Computed values

When In₂GaAs₃ in P3m1 is calculated with DFT-PBEsol, the unit cell volume is 316.4 Å³ and the number of formula units Z is 2.